{"formula": "Zn4PbS4Te", "sg": "Imm2, orthorhombic", "xc": "PBEsol", "cell volume [Å³]": 464.3, "number of atoms in the cell": 20}
{"formula": "Ag2ReTcO8 (silver rhenium technetium oxide)", "sg": "I-4, tetragonal", "xc": "PW91", "cell volume (Z = 2) [Å³]": 339.0}
{"formula": "Ta-V-W-Ru compound TaV3WRu", "sg": "Imm2, orthorhombic", "xc": "r2SCAN+SOC", "cell volume (Z = 4) [Å³]": 346.9}
{"formula": "LiCuMgSe2 (lithium copper magnesium selenide)", "sg": "P3m1, trigonal", "xc": "r²SCAN", "cell volume [Å³]": 89.85, "number of formula units Z": 1, "volume per atom [Å³]": 17.97}
{"formula": "Ag-Al compound AgAl", "sg": "I41/amd, tetragonal", "xc": "PBEsol", "cell volume (8 atoms) [Å³]": 129.8}
{"formula": "fcc aluminum", "xc": "optB88-vdW", "cell volume (4 atoms) [Å³]": 66.97}
{"formula": "Zr16CoSi7 (zirconium cobalt silicide)", "sg": "I422, tetragonal", "xc": "r²SCAN", "cell volume (48 atoms) [Å³]": 928.3}
{"formula": "WTcSb (tungsten technetium antimonide)", "sg": "F-43m, cubic", "xc": "r²SCAN", "cell volume [Å³]": 229.4, "number of formula units Z": 4, "volume per atom [Å³]": 19.12}